Compound & Symmetry & Functional & Remark & Result \\
\hline
VSrKO$_{4}$ & Pnma, No. 62 & r²SCAN & elastically unstable & stiffness matrix element C$_{44}$ -23.2 GPa; stiffness matrix element C$_{55}$ 34.4 GPa; stiffness matrix element C$_{66}$ 29.8 GPa \\
TlVO$_{2}$(SO$_{4}$)·3H$_{2}$O & P2$_{1}$, No. 4 & r²SCAN & without LO-TO splitting & highest phonon wavenumber at q = 0 (without LO–TO splitting) 3673 cm^-1 \\
Pt$_{5}$Ni$_{2}$Co$_{5}$ & P$\bar{1}$, No. 2 & r²SCAN & - & density 14.85 g/cm3; formation energy with respect to competing phases 14 meV/atom; E$_{coh}$ 5.23 eV atom⁻¹; electronic DOS g(E$_{F}$) 0.66 per eV per atom \\
Fm-3m Al(100) on P31c Ge3N4(10-10) & - & r2SCAN+rVV10 & - & minimum interfacial distance 1.82 Å; interfacial dipole 0.161 eV \\
CrErO$_{4}$ & I4$_{1}$22, No. 98 & r2SCAN+U & - & K/μ 2.71; longitudinal wave velocity 6.01 km/s; transverse sound velocity 2.99 km/s; average sound velocity 3.36 km/s; T$_{Debye}$ 427 K; κ$_{L}$,min 1.2 W/(m·K) \\
GaAs/In0.25Al0.25Ga0.5As0.3125P0.6875 on In0.25Al0.25Ga0.5As0.3125P0.6875(001) & - & HSE06+SOC & - & CBO (In$_{0.25}$Al$_{0.25}$Ga$_{0.5}$As$_{0.3125}$P$_{0.6875}$ − GaAs) 0.254 eV; VBO (GaAs − In$_{0.25}$Al$_{0.25}$Ga$_{0.5}$As$_{0.3125}$P$_{0.6875}$) 0.455 eV; theoretical bandgap of GaAs 1.34 eV; theoretical bandgap of In$_{0.25}$Al$_{0.25}$Ga$_{0.5}$As$_{0.3125}$P$_{0.6875}$ 2.05 eV \\
Sc2InGa & Pmma & r²SCAN & - & magnetization M 0.0 Bohr magnetons per atom \\
ZrTiAu8 & P4/m & HISS+SOC & - & theoretical VBM–CBM gap 0.0 eV \\